{"formula": "AgCuZrS3", "sg": "Cmcm", "xc": "PBE", "volume of the unit cell (24 atoms) [Å³]": 450.6, "volume per atom [Å³]": 18.77}